W2B3 (Imm2) by SevenNet-l3i5 (machine-learned potential) → cell volume 98.78 Å³, number of formula units Z 2
W4S3Se5 (Pm) by GFN1-xTB (tight binding) → cell volume 216.6 Å³, number of atoms in the cell 12
AgAuAl2S4 (I-4) by DFT (PBEsol) → cell volume (Z = 2) 328.6 Å³, volume per atom 20.54 Å³
Rh2FeSb (I4/mmm) by DFT (r2SCAN) → cell volume (8 atoms) 119.0 Å³, volume per atom 14.87 Å³